| crystal | symmetry | theory | result |
|---|---|---|---|
| C10H18BF3NO3PS | P-1 | r²SCAN+rVV10 shifted to the HSE06 gap | refractive index extrapolated to infinite wavelength 1.65; electronic contribution to the dielectric constant 2.71; refractive index at a wavelength of 589 nm 1.68; birefringence in the long-wavelength limit 0.170; birefringence at 589 nm 0.196; V<sub>d</sub> 29 |
| Tl2TaBr2Cl4 | C2/m | r²SCAN+rVV10 shifted to the HSE06 gap | refractive index extrapolated to infinite wavelength 2.13; electronic contribution to the dielectric constant 4.53; refractive index at a wavelength of 589 nm 2.10; birefringence in the long-wavelength limit 0.018; birefringence at 589 nm 0.083; E<sub>onset</sub> (direct absorption, α = 1/μm) 1.46 eV |
| Tl<sub>3</sub>SmBi<sub>2</sub>Se<sub>6</sub> (thallium samarium bismuth selenide) | C2/m, monoclinic | r²SCAN+rVV10 shifted to the HSE06 gap | refractive index extrapolated to infinite wavelength 3.47; electronic contribution to the dielectric constant 12.1; refractive index at a wavelength of 589 nm 4.59; birefringence in the long-wavelength limit 0.062; birefringence at 589 nm 0.212; E<sub>onset</sub> (direct absorption, α = 1/μm) 1.88 eV |
| K<sub>2</sub>CaMgP<sub>2</sub> (potassium calcium magnesium phosphide) | Ibam, orthorhombic | r²SCAN+rVV10 shifted to the HSE06 gap | refractive index extrapolated to infinite wavelength 2.37; electronic contribution to the dielectric constant 5.61; refractive index at a wavelength of 589 nm 2.63; birefringence in the long-wavelength limit 0.072; birefringence at 589 nm 0.105; E<sub>onset</sub> (direct absorption, α = 1/μm) 2.64 eV |
| Ru<sub>2</sub>OF<sub>5</sub> | P3<sub>1</sub>21, trigonal | r²SCAN shifted to the HSE06 gap | refractive index extrapolated to infinite wavelength 2.80; electronic contribution to the dielectric constant 7.81; refractive index at a wavelength of 589 nm 4.16; birefringence in the long-wavelength limit 0.304; birefringence at 589 nm 0.505; E<sub>onset</sub> (direct absorption, α = 1/μm) 1.76 eV |
| Ni<sub>5</sub>(PO<sub>4</sub>)<sub>4</sub> | P-1, triclinic | r²SCAN+U shifted to the HSE06 gap | refractive index extrapolated to infinite wavelength 2.34; electronic contribution to the dielectric constant 5.48; refractive index at a wavelength of 589 nm 1.67; birefringence in the long-wavelength limit 0.763; birefringence at 589 nm 0.500; E<sub>onset</sub> (direct absorption, α = 1/μm) 1.29 eV |